formula, space group, system, method, result
LiPr2C2N4F3, No. 15, "neutral V_Pr, μ_Pr at the Pr-rich limit", r²SCAN, formation energy without structural relaxation 14.43 eV; ΔM_tot (excluding 4f moments) 1 Bohr magnetons
olivine-type MgCaGeO4, -, "neutral V_O, 4c site (0.42, 0.25, 0.27), under O-rich conditions", r²SCAN, formation energy without structural relaxation 4.77 eV; net moment change 0.0 Bohr magnetons
Ga2Ca2O5, No. 46, "neutral V_Ca, μ_Ca at the Ca-rich limit", r²SCAN, formation energy without structural relaxation 10.24 eV
tetragonal lutetium pyrogermanate, -, "neutral V_O, under O-rich growth conditions, 4a site at x = 0.8, y = 0.8, z = 0", r²SCAN, formation energy without structural relaxation 4.49 eV; net moment change 0.0 Bohr magnetons